Calculated properties

Task: estimate the DFT (r2SCAN) result for monoclinic Ag4Ni (space group #12) (remark: doubtful).
Answer: unit cell volume (Z = 2) 159.3 Å³

Task: estimate the DFT (r2SCAN) result for cubic K2Be2O3 (space group #199).
Answer: volume of the unit cell 425.0 Å³, number of formula units Z 4 and volume per atom 15.18 Å³

Task: estimate the PET-OMAD-S (machine-learned potential) result for cubic GaSb3N4 (space group #215).
Answer: cell volume V (Z = 1) 132.1 Å³

Task: estimate the vdW-DF-cx result for hexagonal HfSiC2 (space group #186).
Answer: unit cell volume (Z = 2) 105.7 Å³ and volume per atom 13.22 Å³